According to r²SCAN+rVV10, KZnInCl$_4$ (space group #11) has a band-gap shift per unit pressure of -84.1 meV/GPa, a calculated band-gap deformation potential dE_g/d ln V of 1.36 eV, a calculated slope of the minimum direct gap vs. ln(V/V$_0$) of 1.78 eV and a bulk modulus of 16.2 GPa. At the DFT-r2SCAN level, Sc3RhO6 (space group R-3) shows a band-gap shift per unit pressure of 10.4 meV/GPa, a calculated band-gap deformation potential dE_g/d ln V of -2.01 eV, a calculated slope of the minimum direct gap vs. ln(V/V$_0$) of -2.01 eV and a bulk modulus of 194 GPa. At the r²SCAN+rVV10 level, Rb$_2$Na$_2$SeS (space group #99) shows a band-gap shift per unit pressure of 147 meV/GPa, a calculated band-gap deformation potential dE_g/d ln V of -3.59 eV, a calculated slope of the minimum direct gap vs. ln(V/V$_0$) of -3.82 eV and a bulk modulus of 24.4 GPa. According to DFT-r2SCAN, FeAu$_2$CrS$_4$ (space group #164) has a band-gap shift per unit pressure of -54.9 meV/GPa, a calculated band-gap deformation potential dE_g/d ln V of 4.44 eV, a calculated slope of the minimum direct gap vs. ln(V/V$_0$) of 4.44 eV, a d(log moment)/d(log volume) of 0.65 and a bulk modulus of 80.7 GPa. According to DFT-r2SCAN, CaTi$_4$(PO$_4$)$_6$ (space group #148) has a band-gap shift per unit pressure of 61.6 meV/GPa, a calculated band-gap deformation potential dE_g/d ln V of -4.07 eV, a calculated slope of the minimum direct gap vs. ln(V/V$_0$) of -4.08 eV and a bulk modulus of 66.1 GPa. According to r²SCAN+rVV10, C12H12N2S2 (space group P21) has a band-gap shift per unit pressure of -114 meV/GPa, a calculated band-gap deformation potential dE_g/d ln V of 1.25 eV and a bulk modulus of 11.0 GPa. At the r²SCAN+rVV10 level, As$_2$Se$_3$ (space group #11) shows a band-gap shift per unit pressure of -111 meV/GPa, a calculated band-gap deformation potential dE_g/d ln V of 2.63 eV, a calculated slope of the minimum direct gap vs. ln(V/V$_0$) of 3.56 eV and a bulk modulus of 23.7 GPa. Measurements on As2Se3 (amorphous) find a pressure slope of the gap of -80 meV/GPa (274 K, shift of optical absorption edge) and a bulk modulus of 14.038 GPa (298 K, isothermal, ultrasonic interferometry). According to r²SCAN+rVV10, C10H24N2O4 (space group C2/m) has a band-gap shift per unit pressure of -31.0 meV/GPa, a calculated band-gap deformation potential dE_g/d ln V of 0.31 eV, a calculated slope of the minimum direct gap vs. ln(V/V$_0$) of 0.24 eV and a bulk modulus of 10.1 GPa. According to DFT-r2SCAN, RbEuIrH$_6$ (space group #216) has a band-gap shift per unit pressure of -72.6 meV/GPa, a calculated band-gap deformation potential dE_g/d ln V of 2.65 eV, a calculated slope of the minimum direct gap vs. ln(V/V$_0$) of 2.63 eV, a d(log moment)/d(log volume) of 0.01 and a bulk modulus of 36.5 GPa. At the DFT-r2SCAN level, phoenicochroite (Pb$_2$CrO$_5$) shows a band-gap shift per unit pressure of -131 meV/GPa, a calculated band-gap deformation potential dE_g/d ln V of 5.24 eV, a calculated slope of the minimum direct gap vs. ln(V/V$_0$) of 2.51 eV and a bulk modulus of 39.9 GPa. According to DFT-r2SCAN, YScSi$_2$O$_7$ (space group #5) has a band-gap shift per unit pressure of 40.5 meV/GPa, a calculated band-gap deformation potential dE_g/d ln V of -6.06 eV and a bulk modulus of 150 GPa. At the r²SCAN+rVV10 level, C$_{11}$H$_{12}$Cl$_2$ (space group #2) shows a band-gap shift per unit pressure of -27.7 meV/GPa, a calculated band-gap deformation potential dE_g/d ln V of 0.25 eV, a calculated slope of the minimum direct gap vs. ln(V/V$_0$) of 0.42 eV and a bulk modulus of 9.1 GPa.